According to Boltzmann equation in r2SCAN+rVV10, orthorhombic Na2AuBi (#63) (temperature: 300) has a mean width of the phonons, as a share of their frequency, at 300 K by the Boltzmann equation in r2SCAN of 9.82 %.

At the Boltzmann equation in r2SCAN+rVV10 level, orthorhombic ordered HgSe0.75S0.25 (#31) shows a mean width of the phonons, as a share of their frequency, at 300 K by the Boltzmann equation in r2SCAN of 25.50 %.